First-principles data

At the r2SCAN+rVV10 level, cubic Cu3VS4 (110) on a SiC (110) [F-43m] substrate shows a W_sep of 1.35 J/m², a minimum distance across the interface d_min of 1.97 Å and a potential step due to the interface dipole of -0.883 eV.
At the r2SCAN level, CuCoLa in P21/c, #14 shows a mean Bader basin volume V_Bader of La of 22.0 Å3, a mean Bader basin volume V_Bader of Co of 17.1 Å3 and a mean Bader basin volume V_Bader of Cu of 18.2 Å3.